{"formula": "monoclinic C₈H₁₆Cl₂O₂Pt", "sg": "C2/c", "xc": "r2SCAN+rVV10", "quadrupole coupling size (Cl) [MHz]": 30.3, "highest NQR line (Cl) [MHz]": 15.1}
{"formula": "orthorhombic Al₂Mg₅Zn", "sg": "Cmcm", "xc": "r2SCAN meta-GGA", "quadrupole coupling size (Al) [MHz]": 2.45, "highest NQR line (Al) [MHz]": 0.672}
{"formula": "triclinic C₁₄H₁₂F₁₂I₂N₂", "sg": "P1̄", "xc": "r2SCAN+rVV10", "quadrupole coupling size (I) [MHz]": 2144, "highest NQR line (I) [MHz]": 643}
{"formula": "cubic LaMgO₆SrTa", "sg": "F4̄3m", "xc": "r2SCAN meta-GGA", "quadrupole coupling size (O) [MHz]": 1.74, "highest NQR line (O) [MHz]": 0.504}